Computed values

## LaNiCuAs₂ [I-4m2, tetragonal]
r²SCAN results
σ_abs/V for a small spherical nanoparticle in water at λ = 400–700 nm: 19 μm²/μm³
σ_abs/V for a small spherical nanoparticle in water at λ = 700–1350 nm: 7.4 μm²/μm³

## Ca₂Pt₂InSn₃ [Cm, monoclinic]
r²SCAN results
σ_abs/V for a small spherical nanoparticle in water at λ = 400–700 nm: 16 μm²/μm³
σ_abs/V for a small spherical nanoparticle in water at λ = 700–1350 nm: 6.7 μm²/μm³

## BaCa₂Al₂Ge₂ [Immm, orthorhombic]
r²SCAN results
σ_abs/V for a small spherical nanoparticle in water at λ = 400–700 nm: 11 μm²/μm³
σ_abs/V for a small spherical nanoparticle in water at λ = 700–1350 nm: 4.7 μm²/μm³

## BaCa₂MgPt [P4/mmm, tetragonal]
r²SCAN results
σ_abs/V for a small spherical nanoparticle in water at λ = 400–700 nm: 33 μm²/μm³
σ_abs/V for a small spherical nanoparticle in water at λ = 700–1350 nm: 7.6 μm²/μm³

## BaCu2BSe4 [I-42m]
r²SCAN results
σ_abs/V for a small spherical nanoparticle in water at λ = 400–700 nm: 4.0 μm²/μm³
σ_abs/V for a small spherical nanoparticle in water at λ = 700–1350 nm: 11 μm²/μm³

## La₁₀Ge₄N₃ [I4/mmm, tetragonal]
r²SCAN results
σ_abs/V for a small spherical nanoparticle in water at λ = 400–700 nm: 16 μm²/μm³
σ_abs/V for a small spherical nanoparticle in water at λ = 700–1350 nm: 8.5 μm²/μm³

## Pd5InP [P4/mmm]
r²SCAN results
σ_abs/V for a small spherical nanoparticle in water at λ = 400–700 nm: 17 μm²/μm³
σ_abs/V for a small spherical nanoparticle in water at λ = 700–1350 nm: 3.9 μm²/μm³

## TaRuPt₂ [I4/mmm, tetragonal]
r²SCAN results
σ_abs/V for a small spherical nanoparticle in water at λ = 400–700 nm: 8.0 μm²/μm³
σ_abs/V for a small spherical nanoparticle in water at λ = 700–1350 nm: 3.0 μm²/μm³

## Rb2NaCdF6 [Fm-3m]
r²SCAN results
σ_abs/V for a small spherical nanoparticle in water at λ = 400–700 nm: 13 μm²/μm³
σ_abs/V for a small spherical nanoparticle in water at λ = 700–1350 nm: 7.9 μm²/μm³

## Ba₂TbReO₆ [Fm-3m, cubic]
r²SCAN results
σ_abs/V for a small spherical nanoparticle in water at λ = 400–700 nm: 0.27 μm²/μm³
σ_abs/V for a small spherical nanoparticle in water at λ = 700–1350 nm: 9.9 μm²/μm³

## B2 NdTl
r²SCAN results
σ_abs/V for a small spherical nanoparticle in water at λ = 400–700 nm: 17 μm²/μm³
σ_abs/V for a small spherical nanoparticle in water at λ = 700–1350 nm: 3.7 μm²/μm³

## BaNiRhP2 [I-4m2]
r²SCAN results
σ_abs/V for a small spherical nanoparticle in water at λ = 400–700 nm: 22 μm²/μm³
σ_abs/V for a small spherical nanoparticle in water at λ = 700–1350 nm: 12 μm²/μm³